With r2SCAN, we obtain for orthorhombic Ni₃V (space group Pmmn, #59) a unit cell volume (Z = 2) of 86.88 Å³.
Calculations on orthorhombic PtNiCo₂La₂As₄ (space group C222, #21) with r2SCAN (remark: doubtful) yield a unit cell volume of 367.7 Å³ and a number of atoms in the cell of 20.
Calculations on rhombohedral Al₄Mg (space group R3̄m, #166) with PBE yield a unit cell volume (hexagonal axes) of 264.2 Å³ and a number of formula units Z of 3.
Calculations on cubic Hg₃BeS₄ (space group P4̄3m, #215) with r2SCAN yield a unit cell volume of 180.0 Å³ and a number of atoms in the cell of 8.
With r2SCAN+U, we obtain for ilmenite-type calcium metaplumbate a volume of the conventional unit cell (hexagonal axes, Z = 6) of 433.8 Å³ and a volume per atom of 14.46 Å³.
Calculations on zinc-blende cadmium(II) selenide (space group F4̄3m, #216) with Stillinger-Weber (force field) yield a unit cell volume of 221.5 Å³ and a number of atoms in the cell of 8.
With r2SCAN+rVV10, we obtain for NdPmBr3 (space group C2/m) a unit cell volume (Z = 4) of 632.8 Å³.
Calculations on orthorhombic AlAu₂Ca (space group Cmcm, #63) with PET-OMat-S (machine-learned potential) yield a unit cell volume (Z = 4) of 339.9 Å³.
Calculations on NaBrF2 (space group R-3m) with r2SCAN yield a cell volume V (hexagonal axes) of 217.0 Å³, a number of atoms in the cell of 12 and a volume per atom of 18.08 Å³.
Calculations on CoAsS (space group P213) with PET-OMat-S+D3(BJ) (machine-learned potential) yield a volume of the unit cell of 167.7 Å³ and a number of atoms in the cell of 12.
Calculations on monoclinic SbF₃ (Swarts reagent) (space group C2, #5) with r2SCAN+rVV10 yield a unit cell volume of 265.6 Å³, a number of atoms in the cell of 16 and a volume per atom of 16.60 Å³.
Calculations on CaPbO2 (space group C2/c) with r2SCAN yield a volume of the unit cell of 257.3 Å³, a number of formula units Z of 4 and a volume per atom of 16.08 Å³.